We ran r²SCAN+rVV10 on orthorhombic vanadia in No. 59 and found that its conventional cell volume is 172.6 Å³ and its number of atoms in the cell is 14.
We ran r²SCAN+rVV10 on Cd3In4Cl10 in No. 139 and found that its conventional cell volume is 949.3 Å³, its number of atoms in the cell is 34 and its volume per atom is 27.92 Å³.
We ran GGA-PBE on Cd12Se9TeS2 in No. 8 and found that its conventional cell volume (Z = 2) is 1423 Å³ and its volume per atom is 29.65 Å³.
When Sc2Y in No. 191 is calculated with MACE-MPA-0 (machine-learned potential), the conventional cell volume (3 atoms) is 80.77 Å³.
We ran GGA-PBEsol on YLuSbTe in C2/m and found that its conventional cell volume (16 atoms) is 441.6 Å³.
We ran r²SCAN on Na3CdSbO5 in No. 2 and found that its conventional cell volume (20 atoms) is 246.4 Å³.
When MoO3 (molybdic oxide) in No. 182 is calculated with GGA-PBEsol, the conventional cell volume is 94.30 Å³ and the number of formula units Z is 2.
When Ba4Sr6PdPt in No. 12 is calculated with r²SCAN, the conventional cell volume is 1222 Å³ and the number of atoms in the cell is 24.
When Cu4SnPbTe6 in Cm is calculated with PET-OMat-S (machine-learned potential), the conventional cell volume (24 atoms) is 717.3 Å³ and the volume per atom is 29.89 Å³.
We ran r²SCAN+D3(BJ)-ATM on YScGe2O7 in No. 5 and found that its conventional cell volume is 286.4 Å³, its number of atoms in the cell is 22 and its volume per atom is 13.02 Å³.
We ran GGA-PBE on Ti2Pd3 in No. 63 and found that its conventional cell volume (Z = 4) is 314.3 Å³.
When Co3Pd4Ni3 in No. 8 is calculated with PET-OMat-S (machine-learned potential), the conventional cell volume is 255.6 Å³ and the number of formula units Z is 2.
We ran DFT-LDA on Ti4Ge3C in P-43m and found that its conventional cell volume is 156.4 Å³ and its number of atoms in the cell is 8.
We ran SevenNet-l3i5 (machine-learned potential) on Eu3Ga in Fm-3m and found that its conventional cell volume is 493.3 Å³ and its number of atoms in the cell is 16.
When TiPtCu in No. 129 is calculated with GGA-PBEsol, the conventional cell volume is 85.65 Å³, the number of formula units Z is 2 and the volume per atom is 14.28 Å³.
We ran GGA-PBEsol on Hf2TiGe2 in No. 12 and found that its conventional cell volume is 355.9 Å³, its number of atoms in the cell is 20 and its volume per atom is 17.80 Å³.